First-principles data

DFT (r2SCAN) gives Ti8Ni3Pd [P4/mmm] an imaginary part of the dielectric constant due to interband transitions at 3 eV of 14 and an imaginary part of the dielectric constant due to interband transitions at 5 eV of 9.3.

As measured, La2Ti2O7 (monoclinic layered perovskite, P21) has a density of 5.78 g/cm³ (theoretical density from unit cell). DFT (r2SCAN) gives orthorhombic lanthanum dititanate [Cmc21, no. 36] a formation energy relative to the convex hull of 7 meV atom⁻¹, a cohesive energy per atom of 7.01 eV/atom and a density of 5.78 g/cm³.

r²SCAN+rVV10 predicts that TlH2F10As [P21/c, no. 14] has an elastic tensor component C46 of 4.2 GPa.

RPA@PBEsol gives L12 Ir3V (remark: doubtful: it includes the strain energy of another functional's geometry) a formation enthalpy of -0.50 eV/atom.

r²SCAN+rVV10 with HSE06 band edges predicts that Pbcn Mo2C(010) on P42/mnm ZnSb2O6(101) (remark: this method failed a lab check: a barrier's change between two metals on one substrate) has an n-SBH of 0.36 eV and a p-SBH of 2.46 eV.

DFT (r2SCAN) predicts that Al2MgSi10O24 [P1, no. 1] has a density of 1.81 g/cm³, a signed distance to the hull of all other phases (positive above) of 89 meV atom⁻¹ and a cohesive energy per atom of 6.32 eV/atom.

r²SCAN+rVV10 gives YSbS3 [P21/m, no. 11] (at 600 K) a Λ_median of heat-carrying phonons of 16 nm, a v_median of heat-carrying phonons of 2.4 km s⁻¹ and a median lifetime of heat-carrying phonons of 6.4 ps.

PET-OMAD-S (machine-learned potential) predicts that Mo3TiC2Sn2 [P3m1, no. 156] has a frequency of the lowest Γ-point optical mode (negative values denote imaginary frequencies) of 62.98 cm^-1.

DFT (r2SCAN) gives Mn5Ba6OS15 [C2221, no. 20] an electric field gradient Vzz at O of 7.17 ×10²¹ V/m², a ηQ(O) of 0.53, a size of the O NMR quadrupolar coupling CQ of 4.44 MHz and a highest ν_NQR(O) of 1.27 MHz.

r²SCAN+rVV10 gives MgYRbBr6 [P-31c, no. 163] a nearest-neighbour Mg–Br distance of 2.68 Å, a nearest-neighbour Y–Br distance of 2.79 Å and a nearest-neighbour Rb–Br distance of 3.37 Å.

DFT (r2SCAN) gives Sc2AuZn [P4/mmm] an imaginary part of the dielectric constant due to interband transitions at 3 eV of 9.6 and an imaginary part of the dielectric constant due to interband transitions at 5 eV of 8.0.

DFT (r2SCAN) gives Sc4Pt3Ag [R-3m] a calculated band-gap energy (incl. SOC) of 0.00 eV.

r²SCAN+rVV10 gives zirconium triselenide [P21/m, no. 11] an elastic tensor component C44 of 18.3 GPa, an elastic tensor component C55 of 8.7 GPa, an elastic tensor component C66 of 26.5 GPa, an elastic tensor component C15 of -0.2 GPa, an elastic tensor component C25 of 0.3 GPa and an elastic tensor component C35 of 1.1 GPa.

DFT (r2SCAN) predicts that Al2AgZn [P4/mmm, no. 123] has a c-axis resistivity–mean free path product of 8.402 10⁻¹⁶ Ω m².

SevenNet-l3i5 (machine-learned potential) predicts that PbFCl-type LaSeF [P4/nmm] (remark: without LO-TO splitting) has a highest Γ-point phonon frequency of 272 cm^-1.

RPA+ on r²SCAN's orbitals predicts that migration of the tantalum interstitial in diamond-cubic silicon (neutral charge state, unpaired electrons: 1) (remark: If the spin changes on the way, to 3 unpaired electrons, the barrier in r2SCAN could be as low as 2.43 eV; If the spin changes on the way, to 3 unpaired electrons, the barrier in HSE06 could be as low as 2.36 eV; r2SCAN's gap at that k-point is only 0.42 eV in one structure, and the RPA is unsure at small gaps; r2SCAN's own value at that k-point differs by 0.48 eV from that with the cell's usual sampling, so the defect's levels disperse or its state differs) has an activation energy for 3D migration of 2.68 eV.